Calculated properties

Q: What does PBEsol give for In3Al3Sb2As4 (P3m1) (-3% biaxial strain in the (11-20) plane, other dimensions held)?
A: The lowest zone-centre optic mode frequency (negative when imaginary) is 25.87 cm-1.